First-principles data

Calculations on rock-salt barium telluride with DFT-LDA yield a unit cell volume of 325.0 Å³ and a number of atoms in the cell of 8.
Calculations on Ba3Al2P4O16 [P-1, #2] with r²SCAN yield a unit cell volume of 724.5 Å³ and a number of atoms in the cell of 50.
With PET-OMat-S (machine-learned potential), we obtain for Hf3TaMn2Au18 [I4mm] a unit cell volume of 874.0 Å³ and a number of formula units Z of 2.
With r²SCAN, we obtain for intermetallic Y4HfPd15 [P4/mmm, #123] a unit cell volume of 337.4 Å³, a number of atoms in the cell of 20 and a volume per atom of 16.87 Å³.
With DFT-LDA, we obtain for Ag3VTe4 [P-43m] a unit cell volume (8 atoms) of 234.7 Å³.
Calculations on Hg2SnSe4 (mercury tin selenide) [Pc, #7] with r2SCAN+rVV10 yield a unit cell volume (Z = 2) of 394.5 Å³.
With r²SCAN, we obtain for Lu5YO9 [Cm] a unit cell volume of 390.0 Å³ and a number of formula units Z of 2.
Calculations on NaInCl4 (sodium tetrachloroindate) [P2/c, #13] with r2SCAN+rVV10 yield a unit cell volume of 296.9 Å³ and a number of atoms in the cell of 12.
Calculations on RbLaTiO4 [P4/nmm] with r²SCAN yield a unit cell volume (14 atoms) of 207.6 Å³.
Calculations on intermetallic UV2 [Fd-3m, #227] with N12 yield a unit cell volume (24 atoms) of 380.2 Å³.
With PET-OMAD-S+D3(BJ) (machine-learned potential), we obtain for MgZn2Se3 (magnesium zinc selenide) [P31m, #157] a unit cell volume (12 atoms) of 274.1 Å³.
Calculations on AgGaSTe [I212121] with SevenNet-l3i5 (machine-learned potential) yield a unit cell volume (Z = 4) of 427.8 Å³ and a volume per atom of 26.74 Å³.
Calculations on CsNa2Pu2Br7 (cesium sodium plutonium bromide) [I4/mmm, #139] with r2SCAN+rVV10 yield a unit cell volume of 820.1 Å³ and a number of atoms in the cell of 24.
With GGA-PBEsol, we obtain for intermetallic BaScAl [P4/nmm, #129] a unit cell volume (Z = 2) of 189.4 Å³.
Calculations on SiGe3O8 [C2, #5] with PET-OMat-S (machine-learned potential) yield a unit cell volume (24 atoms) of 372.6 Å³.
Calculations on intermetallic Ta5W3 [Im-3m, #229] with HSE yield a unit cell volume of 273.3 Å³, a number of formula units Z of 2 and a volume per atom of 17.08 Å³.